Computed values

We ran PET-OMat-S (machine-learned potential) on Cd4Te3Se in Cm and found that its unit cell volume is 555.2 Å³, its number of formula units Z is 2 and its volume per atom is 34.70 Å³.

We ran rVV10 on As2Se3S in Cm and found that its unit cell volume is 605.9 Å³ and its number of formula units Z is 4.

We ran HSE06 on ordered Sr0.75Ca0.25RhSn in I4mm and found that its unit cell volume (24 atoms) is 604.3 Å³.

We ran PBEsol on BaPtCu4 in P-6m2 and found that its unit cell volume (6 atoms) is 99.98 Å³ and its volume per atom is 16.66 Å³.